Calculated properties

We ran r2SCAN on ScF3 [P3121] and found that its cell volume (Z = 3) is 152.4 Å³.
When MgLaNi<sub>2</sub>P<sub>2</sub> [P-3m1, no. 164] is calculated with HSE06, the cell volume is 94.96 Å³, the number of atoms in the cell is 6 and the volume per atom is 15.83 Å³.
When CaHgO<sub>2</sub> [P6<sub>3</sub>/mmc, no. 194] is calculated with rVV10, the cell volume is 142.2 Å³ and the number of atoms in the cell is 8.
We ran mBEEF on Ba<sub>2</sub>N<sub>6</sub>BrCl [Pm, no. 6] and found that its cell volume is 209.5 Å³ and its number of formula units Z is 1.
We ran HSE06 on Sc<sub>2</sub>SiSe [Cmcm, no. 63] and found that its cell volume is 304.2 Å³ and its number of formula units Z is 4.
We ran HSE06+D3 on AgMg<sub>2</sub>AlS<sub>4</sub> [I-42m, no. 121] and found that its cell volume is 338.7 Å³ and its number of formula units Z is 2.
We ran SCAN on Cs<sub>2</sub>Ca<sub>2</sub>SbBi [P4mm, no. 99] and found that its cell volume (Z = 1) is 266.7 Å³ and its volume per atom is 44.46 Å³.
When Hf<sub>2</sub>Ni<sub>2</sub>Sn [P4/mbm, no. 127] is calculated with PBE, the cell volume is 169.9 Å³ and the number of atoms in the cell is 10.